Calculated properties

| crystal | symmetry | method | result |
|---|---|---|---|
| K₅AuP₂ | P6₃/mmc | r2SCAN+rVV10 | unit cell volume 505.8 Å³; number of atoms in the cell 16 |
| Sn2OBrF | C2/m | rev-vdW-DF2 | volume of the conventional unit cell 481.8 Å³; number of atoms in the cell 20; volume per atom 24.09 Å³ |
| TiMn2Ga5 | I4/mmm | r2SCAN meta-GGA | unit cell volume (16 atoms) 232.2 Å³ |
| YPdAu4 | F-43m | DFT (PBEsol) | volume of the unit cell (Z = 4) 445.9 Å³; volume per atom 18.58 Å³ |